tetragonal CsRb2TaSe4 [I-42m, no. 121], in the CsRb2TaPo4 lattice by r2SCAN (remark: without LO-TO splitting) -> highest phonon wavenumber at q = 0 (without LO–TO splitting) 262 cm⁻¹